DFT results

Crystal & Symmetry & Method & Result \\
\hline
MnHI & #194 & SevenNet-0 (machine-learned potential) & unit cell volume (6 atoms) 154.2 Å³ \\
Al₂BAs₃ & #44 & DFT (LDA) & unit cell volume 228.2 Å³; number of formula units Z 2; volume per atom 19.01 Å³ \\